Q: What does r²SCAN give for FePd$_{3}$Cu intermetallic (Cmcm)?
A: The formation energy is -0.2 eV/atom.

Q: What does optB88-vdW give for Ta$_{6}$CSb (R-3)?
A: The formation energy is -0.1 eV/atom.

Q: What does SOGGA give for Y$_{2}$TaCo$_{2}$ intermetallic (Immm)?
A: The formation energy is -0.1 eV/atom.

Q: What does rev-vdW-DF2 give for AlSF (Amm2)?
A: The formation energy is -1.9 eV/atom.

Task: estimate the r²SCAN result for lithium calcium germanide (LiCaGe) (Pnma).
Answer: formation energy -0.5 eV/atom

Q: What does HSE06 give for magnesium cadmium zinc telluride (MgCd$_{2}$Zn$_{3}$Te$_{6}$) (P3m1)?
A: The formation energy is -0.7 eV/atom.

Task: estimate the r²SCAN result for La$_{2}$CoRu$_{3}$Ga$_{4}$ intermetallic (P-4m2).
Answer: formation energy -0.4 eV/atom

Task: estimate the rVV10 result for ordered AlSi$_{0.5}$Ge$_{0.5}$Te$_{3}$ (Cm).
Answer: formation energy -0.2 eV/atom

Q: What does LDA give for BaLuTe$_{2}$F (P4/mmm)?
A: The formation energy is -2.2 eV/atom.

Task: estimate the PBEsol result for ruthenium iridium silicide (RuIr$_{3}$Si$_{2}$) (Pmc2$_{1}$).
Answer: formation energy -0.5 eV/atom

Q: What does r²SCAN give for TiCoNiCu intermetallic (P4mm) (remark: doubtful: it includes the strain energy of another functional's geometry)?
A: The formation energy is -0.2 eV/atom.

Q: What does HSE06 give for Au2CoSn (F-43m) (remark: doubtful: it includes the strain energy of another functional's geometry)?
A: The formation energy is 0.0 eV/atom.

Task: estimate the r²SCAN result for MoMnCo$_{2}$ intermetallic (P4/mmm).
Answer: formation energy 0.0 eV/atom

Q: What does r²SCAN give for RbNa2MnH6 (P2_1/c)?
A: The formation energy is -0.2 eV/atom.

Task: estimate the PBEsol result for titanium vanadium chromium nitride (Ti$_{3}$VCr$_{2}$N$_{6}$) (C2/m) (remark: doubtful).
Answer: formation energy -1.3 eV/atom

Task: estimate the r2SCAN+rVV10 result for LiSiB$_{6}$ (Imma).
Answer: formation energy -0.1 eV/atom